At the r²SCAN level, tetragonal Ba2Mg2As2O (space group I4/mmm, tetragonal) shows an E_f of -1.6 eV/atom.

At the r²SCAN level, orthorhombic Sc3NSe (space group Cmcm, orthorhombic) shows an intensity reflection coefficient at 450 nm of 30 %, an intensity reflection coefficient at 550 nm of 37 %, an intensity reflection coefficient at 633 nm of 46 % and an intensity reflection coefficient at 650 nm of 47 %.

At the HSE level, tetragonal PtZnC4N4 (space group P42/mcm, tetragonal) (remark: without LO-TO splitting) shows an ω_max(Γ) of 2338 cm-1.

At the r2SCAN with HSE06 band edges level, N on O's site in Li3BO3 (space group P21/c) (site 4e at 0.14 0.17 0.72) shows a trap level Et − Ev (0/−) of 3.29 eV and a trap depth Ec − Et (0/−) of 3.98 eV.